Calculated properties

Task: estimate the HSE result for ZnCoO3 in C2/c, #15.
Answer: highest Co on-site moment magnitude within atom-centered spheres 0.88 μB

Task: estimate the HSE result for MgCrSF5 in P-1, #2.
Answer: highest Cr on-site moment magnitude within atom-centered spheres 2.44 μB

Task: estimate the HSE result for MgInVO4 in P41, #76.
Answer: highest V on-site moment magnitude within atom-centered spheres 1.56 μB

Task: estimate the HSE result for Cs2MnSnBr6 in Fm-3m.
Answer: highest Mn on-site moment magnitude within atom-centered spheres 4.52 μB

Q: What does HSE give for SrNi2(PO4)2·2H2O in C2/m, #12?
A: The highest Ni on-site moment magnitude within atom-centered spheres is 1.73 μB.

Task: estimate the HSE result for Bi2FeHfO6 in P21/c, #14.
Answer: highest Fe on-site moment magnitude within atom-centered spheres 3.47 μB

Q: What does HSE give for TlCuBr5 in C2/c, #15?
A: The highest Cu on-site moment magnitude within atom-centered spheres is 0.50 μB.

Q: What does HSE give for Na6NiF8 in Fm-3m, #225?
A: The highest Ni on-site moment magnitude within atom-centered spheres is 1.75 μB.